Within PBEsol+DMFT, tetragonal Nd2CuO4 (neodymium copper oxide) (space group I4/mmm, No. 139) is found to have a highest long-lived on-site d-electron moment in the paramagnetic (PM) phase of 0.172 μ_B, a largest instantaneous d-shell moment m_inst of 0.764 μ_B and a quasi-particle mass in units of the bare band mass of 1.672.
Ca3Mg3Ga8 (space group Immm) was studied in r²SCAN, where its Ga 4s electron count per atom (filled states) equals 1.2, its occupied Ga 4s band centre relative to E_F equals -6.60 eV, its Ga 4p electron count per atom (filled states) equals 2.6 and its occupied Ga 4p band centre relative to E_F equals -3.04 eV.
Within r²SCAN, orthorhombic Cr2Ir5V (space group Immm, No. 71) is found to have a D(E_F) with spin-orbit interaction of 0.72 per eV per atom and an atomization energy per atom with SOC of 5.81 eV atom⁻¹.
Within r²SCAN, a trigonal Co5Ir(0001) slab (space group P-3m1, No. 164) (slab: large) is found to have a hydrogen adsorption energy calculated with the r²SCAN functional of -0.32 eV, a sulfur adsorption energy calculated with the r²SCAN functional of -1.20 eV and an E_ads(H) − E_ads(S) (r2SCAN) of 0.88 eV.